Bi5O7(NO3) (space group P21/c) by r2SCAN => unit cell volume 1066 Å³, number of formula units Z 4
Bi2Th3O7Se2 (space group P-3m1) by r²SCAN+rVV10 => unit cell volume (28 atoms) 500.6 Å³
AgNi3Cu2 (space group P-3m1) by HSEsol (remark: doubtful: the cell isn't fully relaxed) => volume of the conventional unit cell 147.1 Å³, number of formula units Z 2
AgNb2O4Br3 (space group Cmm2) by r²SCAN+rVV10 => unit cell volume (Z = 2) 375.6 Å³
AuCd5 (space group P-62m) by r2SCAN => cell volume V (Z = 1) 121.8 Å³
TaTiAl6 (space group P-6m2) by PBEsol => cell volume 125.5 Å³, number of atoms in the cell 8, volume per atom 15.68 Å³
Pb2SnSTe2 (space group I4/mmm) by PBEsol => conventional cell volume 365.9 Å³, number of atoms in the cell 12
Rb2Zn2AsSb (space group P-6m2) by GAM => unit cell volume (6 atoms) 205.1 Å³
Mg8NiPd5Cu2 (space group P2/m) by PBEsol => cell volume 243.7 Å³, number of formula units Z 1
WMo2S2Se4 (space group Cm) by GFN1-xTB (tight binding) (remark: doubtful: it relaxed to a cell whose proportions differ from the given one's by over 8%) => volume of the conventional unit cell 335.4 Å³, number of atoms in the cell 18
Sc4Co3Ge (space group P4/mmm) by MACE-MPA-0 (machine-learned potential) => volume of the unit cell (8 atoms) 128.6 Å³
NpRh2Ge2 (space group I4/mmm) by MACE-MPA-0 (machine-learned potential) => unit cell volume 178.5 Å³, number of formula units Z 2, volume per atom 17.85 Å³
AuI (space group P63mc) by PBEsol (remark: doubtful) => unit cell volume 129.2 Å³, number of atoms in the cell 4
Lu3Zn4Si2 (space group P-62m) by r2SCAN => cell volume 158.8 Å³, number of atoms in the cell 9
Pb2IrO6 (space group Pnnm) by r2SCAN => unit cell volume (Z = 2) 256.3 Å³
Al2Ru (space group Fm-3m) by PET-MAD-S 1.6 (machine-learned potential) => unit cell volume 200.2 Å³, number of formula units Z 4, volume per atom 16.68 Å³